Calculated properties

## zinc-blende GeSi [F-43m], Ca on Ge's site
r2SCAN with HSE06 band edges results
remark: further charges may be stable
zero-phonon line (ZPL) for electron capture at q = 0: 0.60 eV
mean energy of the phonons coupled to electron capture by a center of charge 0: 24 meV

## C8H10N2O4 [#2]
r2SCAN+rVV10 results
number of electrons in occupied 2p states per N atom: 3.8
centre of gravity of the occupied N 2p states with respect to the top of the valence band: -4.55 eV

## tin monosulfide (SnS) [#129]
r2SCAN+rVV10 results
effective mass of electrons in the (001) plane: 1.0 m_e
electron effective mass me* along the c direction: 0.32 m_e
lab value: SnS (Pnma): electron mass = 0.45 m_e (density-of-states, approximate); SnS (orthorhombic, Pnma): electron mass = 0.45 m_e (density-of-states)

## C7H7NO3S [#2]
HSE06 results
calculated minimum direct band gap: 2.99 eV
calculated Eg (with SOC): 2.91 eV